Calculated properties

| compound | space group | system | functional | result |
|---|---|---|---|---|
| Fe in place of Ga or In at the interface of In0.5Ga0.5P on GaAs(001) | - | 1.56×10¹⁴ per cm² | DFT-HSE06 | energy relative to the main interface site (in place of In, in the first atomic layer of In0.5Ga0.5P) 0.06 eV; energy relative to the main interface site (in place of Ga, in the first atomic layer of In0.5Ga0.5P) 0.00 eV |
| LaYGa6 | P-6m2, hexagonal | - | DFT-r2SCAN | colour CIELAB (L*) 86; colour CIELAB (a*) -1; colour CIELAB (b*) 4; colour CIELAB (C*) 4 |
| Tl2SrCuCl5 | Cmc2_1, orthorhombic | - | r2SCAN+rVV10 | volume 27.2 Å³ per atom |
| BaLuCuS3 | Cmcm | - | DFT-r2SCAN | onset of strong absorption (10 per μm) 3.412 eV; reflectance at 589 nm 22.16 %; refractive index at 589 nm 2.778; extinction coefficient at 589 nm 0.050; refractive index at 193 nm 2.385; extinction coefficient at 193 nm 1.450 |
| Y3Ni2Al6 | Im-3m, cubic | - | DFT-r2SCAN | electrons outside the atoms per formula unit 0.30 |
| MgAu2SnSe3Te | Cm | - | mTASK | computed band gap 0.49 eV |
| BaScSe2F | P4/mmm, tetragonal | - | r2SCAN with spin–orbit coupling | undoped conductivity over relaxation time (600 K) 1.5e-05 ×10¹⁸ per Ω m s; undoped conductivity over relaxation time (900 K) 0.0019 ×10¹⁸ per Ω m s |
| Ca2ScRuO6 | P2_1/c, monoclinic | - | DFT-r2SCAN | bulk modulus 169 GPa |
| Sr2OTe | P4/nmm | at 6 GPa | DFT-HSE06 | onset of strong absorption (10 per μm) 3.900 eV; reflectance at 589 nm 15.62 %; refractive index at 589 nm 2.307; extinction coefficient at 589 nm 0.000; refractive index at 193 nm 2.426; extinction coefficient at 193 nm 1.198 |
| C8H10 | P2_1/c, monoclinic | - | r2SCAN+rVV10 | mean Bader basin volume (C) 10.6 Å³; mean Bader basin volume (H) 6.6 Å³ |
| In4Sb2S3 | P-3m1, trigonal | - | HSE06+D3(BJ) | lowest optical phonon at the zone centre (negative if imaginary) 28.31 cm⁻¹ |
| Cr3Fe2Si2 | R3m, rhombohedral | - | DFT-r2SCAN | absorption of a small sphere in water (400 to 700 nm) 8.5 μm²/μm³; absorption of a small sphere in water (700 to 1350 nm) 2.4 μm²/μm³ |